Computed values

triclinic ordered Si0.625Ge0.375 (space group No. 1)
functional: GFN1-xTB (tight binding)
cell volume V (8 atoms): 168.1 Å³

orthorhombic B4Ca2Co3Rh2 (space group No. 69)
functional: DFT-r2SCAN
cell volume: 527.6 Å³
number of formula units Z: 4

ScGaN2 (space group P3m1)
functional: DFT-PBEsol
cell volume: 51.00 Å³
number of formula units Z: 1

triclinic CdIr8La16Ni7O48 (space group No. 2)
functional: r2SCAN+U
volume of the conventional unit cell: 1008 Å³
number of formula units Z: 1

tetragonal AsNbSn (space group No. 129)
functional: vdW-DF3-opt1
cell volume V: 118.4 Å³
number of atoms in the cell: 6
volume per atom: 19.74 Å³

orthorhombic Ca2CrO4 (space group No. 62)
functional: r2SCAN+U
unit-cell volume: 403.8 Å³
number of formula units Z: 4

tetragonal F2Rb (space group No. 139)
functional: PBE0
unit cell volume: 122.0 Å³
number of atoms in the cell: 6
volume per atom: 20.34 Å³

monoclinic O5Sn2TaTl2 (space group No. 7)
functional: DFT-r2SCAN
cell volume: 1422 Å³
number of formula units Z: 8
volume per atom: 17.78 Å³

tetragonal CaGa3Ir (space group No. 107)
functional: DFT-PBEsol
volume of the unit cell (10 atoms): 189.7 Å³

Cu2HgGeTe2S2 (space group Fmm2)
functional: optB88-vdW
cell volume (Z = 4): 797.2 Å³
volume per atom: 24.91 Å³

orthorhombic AlHf3Zr2 (space group No. 65)
functional: DFT-r2SCAN
conventional cell volume (Z = 2): 256.2 Å³

monoclinic Ba6SSe3Te2 (space group No. 12)
functional: r2SCAN+SOC
conventional cell volume (24 atoms): 924.4 Å³

orthorhombic IrRu2V (space group No. 38)
functional: DFT-r2SCAN
volume of the unit cell: 217.1 Å³
number of atoms in the cell: 16

PdCu3Au (space group Cm)
functional: EAM (force field)
cell volume V: 136.0 Å³
number of atoms in the cell: 10

trigonal CMn4NSn2 (space group No. 164)
functional: DFT-PBEsol
unit cell volume (Z = 1): 97.16 Å³
volume per atom: 12.15 Å³

cubic FeGe
functional: DFT-PBEsol
unit cell volume: 97.12 Å³
number of formula units Z: 4

SiAs2 (space group Pnma)
functional: r2SCAN+rVV10
unit cell volume: 281.4 Å³
number of atoms in the cell: 12
volume per atom: 23.45 Å³

orthorhombic AlAsGa3P3 (space group No. 25)
functional: PET-OMat-S (machine-learned potential)
unit cell volume: 172.2 Å³
number of formula units Z: 1
volume per atom: 21.53 Å³

CuMo2O7 (space group C2)
functional: DFT-r2SCAN
unit cell volume (Z = 4): 544.0 Å³

orthorhombic AsPTa2 (space group No. 44)
functional: DFT-PBE
volume of the unit cell: 134.0 Å³
number of formula units Z: 2

Y2NiPdAl4 (space group Amm2)
functional: DFT-r2SCAN
volume of the unit cell: 295.4 Å³
number of formula units Z: 2

K5AgO2Se (space group P4/mmm)
functional: DFT-HSE06
cell volume (Z = 1): 258.0 Å³

monoclinic InSbSe2 (space group No. 12)
functional: DFT-r2SCAN
unit cell volume: 488.5 Å³
number of atoms in the cell: 16

cubic CaCu4Tl (space group No. 216)
functional: DFT-HSE06
unit cell volume (24 atoms): 392.9 Å³
volume per atom: 16.37 Å³

monoclinic AgOP2Y2 (space group No. 12)
functional: DFT-r2SCAN
volume of the unit cell: 447.8 Å³
number of atoms in the cell: 24
volume per atom: 18.66 Å³

orthorhombic HgMg3Se2Te2 (space group No. 38)
functional: SevenNet-0+D3(BJ) (machine-learned potential)
unit-cell volume: 476.8 Å³
number of atoms in the cell: 16

monoclinic Ba3Br2CaP2 (space group No. 8)
functional: r2SCAN+rVV10
cell volume V: 548.6 Å³
number of formula units Z: 2

La2FeRhGe4 (space group Amm2)
functional: DFT-PBEsol
cell volume V (Z = 2): 310.3 Å³

Be8CoIrAl2 (space group P-4m2)
functional: PET-OMAD-S (machine-learned potential)
unit cell volume: 218.4 Å³
number of formula units Z: 2
volume per atom: 9.101 Å³

rhombohedral AlGaS6Sc2 (space group No. 146)
functional: DFT-PBE
unit cell volume (hexagonal axes, 30 atoms): 593.5 Å³
volume per atom: 19.78 Å³

cubic Ba2IrMgO6 (space group No. 225)
functional: DFT-r2SCAN
unit cell volume: 527.6 Å³
number of atoms in the cell: 40
volume per atom: 13.19 Å³

monoclinic O5SiSn2Zn (space group No. 4)
functional: r2SCAN+rVV10
cell volume: 269.1 Å³
number of atoms in the cell: 18
volume per atom: 14.95 Å³